Simulation summary

formula, functional, remark, result
cubic HoTl (100)/cubic FeCo (110) stack, r2SCAN+rVV10, -, work of separation W_sep 3.50 J m⁻²; shortest interatomic distance across the interface 2.56 Å; work function of HoTl minus that of FeCo -1.52 eV
hexagonal Mg (0001)/fcc Pt (111) stack, r2SCAN+rVV10, -, work of separation W_sep 3.87 J m⁻²; shortest interatomic distance across the interface 2.47 Å; work function of Mg minus that of Pt -1.97 eV
hexagonal TaSi2 (0001)/triclinic In4Sn3O12 (001) stack, r2SCAN+rVV10, this method failed a lab check: work of separation, work of separation W_sep 2.33 J m⁻²
Bi (0001)–WSi-terminated W5Si3 (110) interface, r2SCAN+rVV10, -, work of separation W_sep 1.96 J m⁻²; wetting angle 0 °; interfacial separation 1.85 Å
cubic BaSe (100)/cubic AgBr (100) stack, r2SCAN+rVV10, -, work of separation W_sep 0.707 J m⁻²; shortest interatomic distance across the interface 2.60 Å; interface dipole potential -1.87 eV
P63/mmc MoS2(0001) on Pnma CuSbS2(001), r2SCAN+rVV10, -, work of separation W_sep 0.30 J m⁻²; shortest interatomic distance across the interface 3.38 Å; interface dipole potential 0.25 eV
Y(0001) on GaN(10−10) (wurtzite structure), r2SCAN+rVV10, this method failed its lab check, work of separation W_sep 3.04 J m⁻²; adhesion work (no more than twice the surface energy of the metal) 2.42 J m⁻²; wetting angle 0 °
cubic SrHg (110)/cubic CdS (110) stack, r2SCAN+rVV10, this method failed a lab check: work of separation, work of separation W_sep 1.51 J m⁻²
Co (0001)–LaAlO3 (11−20) interface, r2SCAN+rVV10, this method failed a lab check: a work of adhesion's change between two substrates, work of separation W_sep 1.37 J m⁻²; adhesion work (no more than twice the surface energy of the metal) 1.37 J m⁻²; wetting angle 118 °
"cubic CdS (110)/kesterite Cu2ZnGeTe4 (100) stack, lattice match 2", r2SCAN+rVV10, -, work of separation W_sep 0.438 J m⁻²; shortest interatomic distance across the interface 2.20 Å; interface dipole potential 0.475 eV
orthorhombic PdF4 (110)/cubic Si (111) stack, r2SCAN+rVV10, -, work of separation W_sep 4.21 J m⁻²; shortest interatomic distance across the interface 1.59 Å; interface dipole potential 3.96 eV
"trigonal La2O3 (01-11)/cubic Ge (111) stack, lattice match 2", r2SCAN+rVV10, -, work of separation W_sep 1.49 J m⁻²; shortest interatomic distance across the interface 1.86 Å; interface dipole potential -2.37 eV
trigonal Sc2C (0001)/rhombohedral Y2C (0001) stack, r2SCAN+rVV10, -, work of separation W_sep 2.23 J m⁻²; shortest interatomic distance across the interface 3.41 Å; work function of Sc2C minus that of Y2C 0.439 eV
P-31m Li2ZrF6(10-10) on P42/mnm MgF2(100), r2SCAN+rVV10, -, work of separation W_sep 0.498 J m⁻²; shortest interatomic distance across the interface 1.78 Å; interface dipole potential -1.43 eV
"fcc Pd (100)/trigonal La2O3 (0001) stack, lattice match 3", r2SCAN+rVV10, this method failed a lab check: work of separation, work of separation W_sep 1.36 J m⁻²
tetragonal LaOBr (001)/cubic CdS (100) stack, r2SCAN+rVV10, -, work of separation W_sep 0.47 J m⁻²; shortest interatomic distance across the interface 2.98 Å; interface dipole potential 0.06 eV
trigonal Ge2Sb2Te5 (0001)/rhombohedral BaGeF6 (11-20) stack, r2SCAN+rVV10, -, work of separation W_sep 0.21 J m⁻²; shortest interatomic distance across the interface 3.09 Å; interface dipole potential -0.07 eV
rhombohedral NaErS2 (10-14)/tetragonal CuGaS2 (110) stack, r2SCAN+rVV10, -, work of separation W_sep 0.673 J m⁻²; shortest interatomic distance across the interface 2.36 Å; interface dipole potential -1.63 eV
Ir (001)–BaO-terminated BaTiO3 (001) interface, r2SCAN+rVV10, the interface didn't stay intact; this method failed a lab check: a work of adhesion's change between two substrates, work of separation W_sep 1.17 J m⁻²; adhesion work (no more than twice the surface energy of the metal) 1.17 J m⁻²; wetting angle 132 °
Fd-3m HfMo2(110) on P42/mnm IrO2(100), r2SCAN+rVV10, -, work of separation W_sep 5.67 J m⁻²; shortest interatomic distance across the interface 1.98 Å; work function of HfMo2 minus that of IrO2 -2.16 eV
trigonal B2O3 (01-11)/tetragonal Bi2O2Te (112) stack, r2SCAN+rVV10, -, work of separation W_sep 0.28 J m⁻²; shortest interatomic distance across the interface 2.95 Å; interface dipole potential -0.10 eV
Pd (111)–OsO2 (101) interface, r2SCAN+rVV10, -, work of separation W_sep 2.19 J m⁻²; adhesion work (no more than twice the surface energy of the metal) 2.19 J m⁻²; wetting angle 81 °; interfacial separation 1.81 Å
bcc Na (100)/tetragonal Mo2B (211) stack, r2SCAN+rVV10, -, work of separation W_sep 1.33 J m⁻²; shortest interatomic distance across the interface 2.56 Å; work function of Na minus that of Mo2B -2.14 eV
bcc K (110)/cubic GaSb (110) stack, r2SCAN+rVV10, this method failed a lab check: work of separation, work of separation W_sep 0.80 J m⁻²